CaAgMo$_2$O$_8$ (space group C2) was studied in r2SCAN+U, where its magnetic moment equals 0.00 μB per formula unit.
δ-LiAlO$_2$ was studied in r2SCAN0, where its total magnetic moment equals 0.00 μB per formula unit.
Within r2SCAN+U, CuV$_2$O$_6$ (space group P$\bar{1}$) (remark: the magnetic order is undecided) is found to have a net moment per formula unit of 0.00 μB.
Within r2SCAN+rVV10, TlSn$_2$SbO$_8$ (space group Imm2) is found to have a net moment per formula unit of 0.00 μB.
RbV$_8$O$_{16}$ (space group P$\bar{1}$) was studied in r²SCAN (remark: another spin order may be lower), where its total spin moment equals 9.0 μB per formula unit.
Mg$_2$PbMnO$_6$ (space group R3) was studied in HLE16 (remark: another spin order may be lower), where its net moment equals 3.0 μB/formula unit.
Within r²SCAN, Lu$_3$MgCo$_7$Ga (space group R3m) is found to have a net magnetic moment of 9.11 μB per formula unit.
W$_7$Rh$_2$Sn (space group P4/mmm) was studied in PBE, where its magnetic moment equals 0.00 μB/formula unit.
Within r²SCAN, Co2NbAl (space group I4/mmm) is found to have a total spin moment of 2.0 μB per formula unit.
Within r²SCAN, Nd$_2$(CN$_2$)$_3$ (space group R$\bar{3}$c) (remark: 4f moments left out) is found to have a magnetic moment of 0.00 μB per formula unit.
Li$_2$FeI$_4$ (space group P$\bar{4}$2m) was studied in r2SCAN+rVV10, where its magnetic moment per formula unit equals 0.00 μB.
Ti3Si2 (space group P4/mbm) was studied in r²SCAN, where its M$_{tot}$ per f.u. equals 0.00 μB.